First-principles data

| Compound | Space group | Method | Remark | E_form [eV per atom] |
|---|---|---|---|---|
| LaAg2AlS4 | I-42m, No. 121 | r²SCAN | - | -1.22 |
| PtSe | P4/mbm | r²SCAN | - | -0.27 |
| LuCuSb2 | P4/nmm | r²SCAN | - | -0.57 |
| GeSiO4 | P21, No. 4 | MACE-MPA-0 (machine-learned potential) | - | -2.38 |
| Y3Sc3FeSbP | Pm, No. 6 | DFT-LDA | - | -0.72 |
| Zr2NbCN2 | P3m1 | GGA-PBEsol | doubtful | -1.45 |
| LiIr2Ge | Fm-3m, No. 225 | r²SCAN | - | -0.43 |
| Nb6AlTe | Pm-3 | r²SCAN | - | -0.27 |
| CsBiSe2 | P21/c, No. 14 | r2SCAN+rVV10 | - | -0.88 |
| TlAuO2 | I-42d, No. 122 | GGA-PBEsol | - | -0.05 |
| Mg2ScTaO6 | P-1 | r2SCAN+rVV10 | - | -3.29 |
| TlGaPAs | R3m, No. 160 | r2SCAN+rVV10 | doubtful: it includes the strain energy of another functional's geometry | -0.13 |